Within Tersoff (force field), silicon carbide (#156) is found to have a unit cell volume (6 atoms) of 63.28 Å³.

Within GGA-PBEsol, the hafnium tantalum silicide HfTa3Si2 (#42) is found to have a unit cell volume (24 atoms) of 391.2 Å³ and a volume per atom of 16.30 Å³.

plutonium hexaboride (#123) was studied in rVV10, where its unit cell volume (7 atoms) equals 69.52 Å³.

the sodium rubidium thallium fluoride NaRb2TlF6 (#148) was studied in TM, where its unit cell volume (hexagonal axes, 30 atoms) equals 504.2 Å³ and its volume per atom equals 16.81 Å³.

NiAs-type titanium monoantimonide was studied in r2SCAN meta-GGA, where its unit cell volume equals 88.20 Å³, its number of formula units Z equals 2 and its volume per atom equals 22.05 Å³.

the titanium gallium nitride Ti2GaN (#166) was studied in r2SCAN+rVV10, where its unit cell volume (hexagonal axes) equals 154.0 Å³, its number of formula units Z equals 3 and its volume per atom equals 12.83 Å³.

the lanthanum nickel indium silicide LaNiIn2Si (#44) was studied in r2SCAN meta-GGA, where its unit cell volume (Z = 2) equals 213.5 Å³.

SrHf7 (Pmm2) was studied in GGA-PBEsol, where its unit cell volume equals 185.0 Å³ and its number of formula units Z equals 1.

Within GGA-PBEsol, cubic BaSnO3 (Pm-3m) is found to have a unit cell volume of 70.71 Å³, a number of formula units Z of 1 and a volume per atom of 14.14 Å³.

Within DFT-LDA, NaAsCO (#148) is found to have a unit cell volume (hexagonal axes) of 1235 Å³, a number of formula units Z of 18 and a volume per atom of 17.16 Å³.

PtTlPb (F-43m) was studied in r2SCAN meta-GGA, where its unit cell volume (Z = 4) equals 301.0 Å³.

Within AM05, alpha-CsCl (Pm-3m) is found to have a unit cell volume (2 atoms) of 70.35 Å³ and a volume per atom of 35.17 Å³.

Within PET-OMAD-S (machine-learned potential), YSc2Pd3 intermetallic (#123) is found to have a unit cell volume (Z = 1) of 110.9 Å³.

Within r2SCAN meta-GGA, CaFeAl3 intermetallic (#221) is found to have a unit cell volume of 94.15 Å³ and a number of atoms in the cell of 5.

the mercury zinc selenide Hg4ZnSe5 (#160) was studied in BLYP, where its unit cell volume (hexagonal axes) equals 939.4 Å³, its number of formula units Z equals 3 and its volume per atom equals 31.31 Å³.

Within GGA-PBEsol, MnCoNi intermetallic (#107) is found to have a unit cell volume (Z = 2) of 63.65 Å³.